Simulation summary

According to PET-OMAD-S (machine-learned potential), Cu2GeS3 (Imm2) has a volume of the unit cell (12 atoms) of 215.1 Å³ and a volume per atom of 17.93 Å³.

According to r²SCAN, Al2MnO5 (No. 9) has a volume of the unit cell of 287.4 Å³ and a number of formula units Z of 4.

At the r2SCAN+U level, Ni3As2O8 (No. 64) shows a volume of the unit cell of 546.5 Å³ and a number of atoms in the cell of 52.

At the r2SCAN+D3(BJ) level, C2H7N3S2 (No. 2) shows a volume of the unit cell of 269.8 Å³ and a number of formula units Z of 2.

At the r2SCAN+rVV10 level, Mg2SrCl6 (No. 162) shows a volume of the unit cell (9 atoms) of 223.7 Å³ and a volume per atom of 24.86 Å³.

At the BEEF-vdW level, ReMo2S5Te (Cm) shows a volume of the unit cell (18 atoms) of 366.9 Å³ and a volume per atom of 20.39 Å³.

At the SevenNet-l3i5 (machine-learned potential) level, Fe2RuCo3Ga6 (C2/m) shows a volume of the unit cell of 302.8 Å³ and a number of atoms in the cell of 24.

At the r²SCAN level, TiCuNaN2 (No. 115) shows a volume of the unit cell (5 atoms) of 69.42 Å³.

According to PET-OMat-S (machine-learned potential), TiO2 (No. 62) has a volume of the unit cell of 205.0 Å³ and a number of formula units Z of 4.

According to HISS, ZnTl2SnP4 (I-42m) has a volume of the unit cell (16 atoms) of 390.0 Å³.

At the r2SCAN+D4 level, In4Se3S (P3m1) shows a volume of the unit cell of 231.9 Å³ and a number of atoms in the cell of 8.

According to HSEsol, Ti3V3Mo2WCo3 (Imm2) has a volume of the unit cell (Z = 2) of 314.1 Å³.

According to HSE06, Al6C5 (No. 167) has a volume of the unit cell (hexagonal axes, Z = 6) of 952.4 Å³.

At the PET-OMAD-S (machine-learned potential) level, CsIBr (Cm) shows a volume of the unit cell of 592.3 Å³, a number of atoms in the cell of 12 and a volume per atom of 49.36 Å³.

According to PET-OMat-S (machine-learned potential), face-centered cubic Cd has a volume of the unit cell of 90.67 Å³ and a number of atoms in the cell of 4.

At the MEAM (force field) level, NiV (No. 38) shows a volume of the unit cell (Z = 6) of 150.9 Å³.